Crystal; Symmetry; Method; Remark; Result
monoclinic CdCu4S8Sn2Zn; C2; PET-OMat-S (machine-learned potential); -; "unit cell volume 672.8 Å³; number of formula units Z 2"
Cr3Si-type Nb3Sb; -; PET-OMat-S (machine-learned potential); -; "cell volume V 150.5 Å³; number of atoms in the cell 8"
cubic Pt; Fm-3m; CHGNet 0.3.0 (machine-learned potential); -; "volume of the unit cell 62.87 Å³; number of atoms in the cell 4"
cubic AlCuIr2; Fm-3m; HSE06; -; volume of the unit cell (16 atoms) 210.0 Å³
orthorhombic Mo4PtRh3; Cmm2; r²SCAN; -; "unit cell volume 234.1 Å³; number of formula units Z 2; volume per atom 14.63 Å³"
LaAl2Ga2; P-3m1; PET-OMat-S (machine-learned potential); -; "unit cell volume 116.3 Å³; number of atoms in the cell 5"
orthorhombic Cd3Hg2S2Te3; Imm2; PBEsol; -; "unit-cell volume 603.2 Å³; number of formula units Z 2; volume per atom 30.16 Å³"
Hg2SeTe; P3m1; MACE-MPA-0 (machine-learned potential); -; "unit cell volume 136.3 Å³; number of atoms in the cell 4; volume per atom 34.06 Å³"
tetragonal Bi2OSr4; I4/mmm; PBE; -; "unit cell volume (Z = 2) 451.6 Å³; volume per atom 32.26 Å³"
orthorhombic As4Ga2PSb3; Imm2; PET-OMat-S (machine-learned potential); -; "cell volume 569.5 Å³; number of atoms in the cell 20"
hexagonal MgTe4Zn3; P63mc; PBEsol; -; "cell volume V 468.0 Å³; number of formula units Z 2"
InAu2Bi; Pm; PBEsol; -; unit-cell volume (4 atoms) 89.32 Å³
cubic Bi4Cu3La3; I-43d; HSEsol; -; "volume of the unit cell 986.8 Å³; number of formula units Z 4"
NaCrV2O6; Cmm2; PBE+U; -; "cell volume (Z = 2) 271.6 Å³; volume per atom 13.58 Å³"
Ca10FeMo9O40; I-4; r2SCAN+U; -; "volume of the conventional unit cell 1548 Å³; number of atoms in the cell 120"
tetragonal C2Cr5ScSn2; I4/mmm; PBE; -; "volume of the conventional unit cell 273.5 Å³; number of formula units Z 2"
PdSe5; P-1; r2SCAN+rVV10; -; cell volume (Z = 2) 295.0 Å³
tetragonal Ni2PdTl; P4/mmm; HSE06; doubtful; conventional cell volume (4 atoms) 61.68 Å³
monoclinic AlGe2Mo2Pd3W; Pm; SevenNet-0 (machine-learned potential); -; conventional cell volume (Z = 1) 139.5 Å³
monoclinic AsGe2P3Zn2; C2; r²SCAN; -; "unit cell volume (16 atoms) 328.5 Å³; volume per atom 20.53 Å³"
C4H12Br4CuN2; C2/c; r2SCAN+D3(BJ); -; unit cell volume (92 atoms) 1108 Å³
monoclinic BiCs2ScTe4; P2/m; HSE06; -; "unit cell volume (8 atoms) 309.0 Å³; volume per atom 38.63 Å³"
monoclinic CaCl5CsMg; C2/c; r2SCAN+rVV10; -; "cell volume V 1012 Å³; number of atoms in the cell 32"
scheelite HoO4V; -; PBEsol; -; volume of the conventional unit cell (Z = 4) 275.0 Å³